Simulation summary

r2SCAN+rVV10 run on α-silicon nitride-type Si3N4 (0001) covered by Rh (001) finished: spacing = 1.27 Å
HSE06 run on YNbCo2Sb2 (P-4m2) finished: calculated least direct gap = 1.77 eV
PBEsol run on YCu3P2 (P-3m1) (remark: without LO-TO splitting) finished: highest zone-center phonon = 307 cm-1
r2SCAN run on TlIn3S5 (C2/m) finished: field gradient Vzz (Tl) = 1.95 ×10²¹ V/m², field gradient's asymmetry (Tl) = 0.48